## gallium(II) sulfide in R-3m, hole-type charge carriers
PBEsol on HSE06 bands results
μ$_{drift}$ (∥ a, 300 K): 23 cm²/(V s)
c-axis drift mobility (300 K): 170 cm²/(V s)